## La3Ag [P63/mmc]
PET-OMat-S (machine-learned potential) results
unit cell volume (8 atoms): 251.2 Å³

## TlInSn2Bi2 [Cm]
PET-OMAD-S (machine-learned potential) results
volume of the unit cell (Z = 8): 1355 Å³

## TiAu3 [Fmmm]
r²SCAN results
unit-cell volume: 271.5 Å³
number of formula units Z: 4

## In4As3Sb [P3m1]
GGA-PBEsol results
unit cell volume: 238.5 Å³
number of formula units Z: 1